r2SCAN run on BeAg₂Br₄ in I-42m, No. 121 finished: unit cell volume = 413.1 Å³, number of formula units Z = 2
r2SCAN run on In₄BrCl₃ in Cm, No. 8 finished: unit cell volume = 487.3 Å³, number of formula units Z = 2
r2SCAN+U run on Ba₄AgMo₅O₂₀ in P-1, No. 2 finished: unit cell volume = 967.2 Å³, number of atoms in the cell = 60, volume per atom = 16.12 Å³
r2SCAN run on UCo in I2₁3, No. 199 finished: unit cell volume (16 atoms) = 245.1 Å³